Computed values

With r²SCAN+SOC, we obtain for Al1 Li2 Pt1 [No. 216] a unit-cell volume (16 atoms) of 216.3 Å³.
With r²SCAN, we obtain for Ru2 W1 Zn1 [No. 123] a unit-cell volume of 56.45 Å³ and a number of formula units Z of 1.
Calculations on lanthanum sesquioxide (La2O3) [No. 115] with r²SCAN yield a unit-cell volume of 93.48 Å³ and a number of formula units Z of 1.
With r²SCAN, we obtain for Co1 Cu1 Sb2 [No. 164] a unit-cell volume of 71.36 Å³ and a number of formula units Z of 1.
Calculations on Sc2 Se1 Te1 [No. 194] with r²SCAN+rVV10 yield a unit-cell volume of 183.7 Å³ and a number of formula units Z of 2.
Calculations on Bi1 Co1 Ga1 O6 [No. 182] with r²SCAN+U+rVV10 yield a unit-cell volume (Z = 2) of 192.8 Å³.
With PBE+U, we obtain for Ga12 Gd1 Pr2 [No. 71] a unit-cell volume (Z = 2) of 618.3 Å³.
With r²SCAN+rVV10, we obtain for Cs3ScICl5 [P21/m] a unit-cell volume of 740.6 Å³ and a number of atoms in the cell of 20.
Calculations on Co1 Cu1 O2 Rb1 [No. 160] with r²SCAN+U yield a unit-cell volume (hexagonal axes, 15 atoms) of 212.7 Å³.
With r²SCAN, we obtain for MgZnO2 [R-3m] a unit-cell volume (hexagonal axes) of 114.0 Å³ and a number of formula units Z of 3.
Calculations on Cd5 Pb1 S3 Se3 [No. 8] with GGA-PBEsol yield a unit-cell volume (24 atoms) of 664.7 Å³ and a volume per atom of 27.70 Å³.
With GFN1-xTB (tight binding), we obtain for SnSi3Ge4 [P-43m] a unit-cell volume of 192.6 Å³ and a number of formula units Z of 1.
With r²SCAN+rVV10, we obtain for S2 Se1 Y2 [No. 71] a unit-cell volume (Z = 2) of 272.8 Å³.
With r²SCAN+U, we obtain for Lu8Cu4Mn3FeO20 [Pm] a unit-cell volume of 472.7 Å³, a number of formula units Z of 1 and a volume per atom of 13.13 Å³.
Calculations on C5H4P2O3Se2 [No. 2] with r²SCAN+D4 yield a unit-cell volume of 474.2 Å³ and a number of formula units Z of 2.
Calculations on In1 O3 Sb1 [No. 161] with HSE12s (remark: doubtful) yield a unit-cell volume (hexagonal axes) of 469.4 Å³, a number of formula units Z of 6 and a volume per atom of 15.65 Å³.
With r²SCAN+rVV10, we obtain for Ag8 Cs2 Na2 O20 Rb3 V5 [No. 23] a unit-cell volume (Z = 2) of 1265 Å³.
Calculations on 1T-tantalum(IV) selenide [No. 164] with r²SCAN+rVV10 yield a unit-cell volume of 66.63 Å³ and a number of atoms in the cell of 3.
Calculations on sodium trichlorostannate (NaSnCl3) [No. 161] with r²SCAN+rVV10 yield a unit-cell volume (hexagonal axes) of 849.9 Å³ and a number of formula units Z of 6.
With r²SCAN+rVV10, we obtain for C14H12CoN8 [No. 2] a unit-cell volume of 671.3 Å³ and a number of formula units Z of 2.
Calculations on Ir1 Pd1 Si2 [No. 31] with GGA-PBE yield a unit-cell volume (Z = 2) of 117.9 Å³.
With r²SCAN, we obtain for ZrNiCuAl [P-6m2] a unit-cell volume of 118.9 Å³, a number of atoms in the cell of 8 and a volume per atom of 14.87 Å³.
With r²SCAN, we obtain for Ca1 O6 Si1 Te1 [No. 163] a unit-cell volume of 212.8 Å³, a number of atoms in the cell of 18 and a volume per atom of 11.82 Å³.
With GGA-PBEsol, we obtain for ordered HgS0.2Te0.8 [No. 44] a unit-cell volume of 653.9 Å³ and a number of atoms in the cell of 20.